Computed values

Within r2SCAN+rVV10, monoclinic P4Se4 (space group P21/c) is found to have a unit-cell volume of 798.7 Å³, a number of atoms in the cell of 32 and a volume per atom of 24.96 Å³.
Within OFR2, tetragonal TaGe2 (space group I4/mmm) is found to have a unit-cell volume of 95.69 Å³, a number of atoms in the cell of 6 and a volume per atom of 15.95 Å³.
tetragonal Mg4GeSiO8 (space group I-4) was studied in rigid-ion Morse (force field), where its unit-cell volume equals 336.2 Å³ and its number of formula units Z equals 2.
rock-salt HfC was studied in PBE, where its unit-cell volume (8 atoms) equals 101.1 Å³.
monoclinic MgPt2Au (space group P2/m) was studied in r2SCAN, where its unit-cell volume (Z = 3) equals 191.2 Å³ and its volume per atom equals 15.93 Å³.
Within MS-B86bl, triclinic CdAl5 (space group P-1) is found to have a unit-cell volume (Z = 1) of 105.1 Å³ and a volume per atom of 17.51 Å³.
Within PBEsol, tetragonal LaFeIrSi2 (space group I-4m2) is found to have a unit-cell volume of 165.7 Å³ and a number of atoms in the cell of 10.
cubic Cu (space group Fm-3m) was studied in LDA, where its unit-cell volume (4 atoms) equals 43.80 Å³ and its volume per atom equals 10.95 Å³.
Within PBEsol, orthorhombic AlNbO4 (space group Cmmm) is found to have a unit-cell volume of 123.6 Å³, a number of atoms in the cell of 12 and a volume per atom of 10.30 Å³.
Within PBEsol, NaGaTe2 (space group R-3m) is found to have a unit-cell volume (hexagonal axes) of 322.5 Å³ and a number of atoms in the cell of 12.
monoclinic Ca4YScTe6 (space group C2/m) was studied in r2SCAN+SOC, where its unit-cell volume (24 atoms) equals 728.4 Å³.
Within r2SCAN+rVV10, tetragonal Ti4NbCo3 (space group P4/mmm) (remark: doubtful: the cells may be in different spin or electronic states, so their differences needn't come from the stated change) is found to have a unit-cell volume (8 atoms) of 114.2 Å³.
trigonal CoCu7In4 (space group P-3m1) was studied in PET-OMat-S (machine-learned potential), where its unit-cell volume (Z = 1) equals 179.4 Å³.
rhombohedral LuFeO3 (space group R-3c) was studied in r2SCAN, where its unit-cell volume (hexagonal axes, 30 atoms) equals 334.2 Å³.
Ca2AgAu (space group P21/m) was studied in r2SCAN, where its unit-cell volume (Z = 2) equals 206.9 Å³.
Within HSE06, orthorhombic Ga5As3Te3 (space group Pmm2) is found to have a unit-cell volume (Z = 1) of 293.0 Å³.